HSE06 run on monoclinic Co7Ga3 in C2/m, (110)-oriented surface, 7.6 Å film finished: net magnetic moment = 1.26 μB/atom